DFT results

We ran r2SCAN on LaRuSn2 (space group Cmcm, orthorhombic) and found that its cell volume V (16 atoms) is 377.4 Å³.
We ran PET-OMAD-S (machine-learned potential) on Mg3Hg3S5Se (space group P3m1, trigonal) and found that its cell volume V (12 atoms) is 232.6 Å³ and its volume per atom is 19.38 Å³.
When BaOsF6 (space group R-3m, rhombohedral) is calculated with HSE06, the cell volume V (hexagonal axes, 24 atoms) is 362.5 Å³ and the volume per atom is 15.10 Å³.
We ran PBE on Sc5GaN6 (space group C2/m) and found that its cell volume V is 270.8 Å³, its number of atoms in the cell is 24 and its volume per atom is 11.28 Å³.
When Zr2Co3Al (space group R-3m) is calculated with r2SCAN+rVV10, the cell volume V (hexagonal axes) is 252.9 Å³, the number of formula units Z is 3 and the volume per atom is 14.05 Å³.
When ScGaN2 (space group P3m1, trigonal) is calculated with PBE, the cell volume V is 52.90 Å³ and the number of formula units Z is 1.
We ran PBEsol on KLaC2O6 (space group Cm, monoclinic) and found that its cell volume V is 267.2 Å³ and its number of atoms in the cell is 20.
When Nb4S9 (space group R3m, rhombohedral) is calculated with r2SCAN+D4, the cell volume V (hexagonal axes, 39 atoms) is 894.3 Å³ and the volume per atom is 22.93 Å³.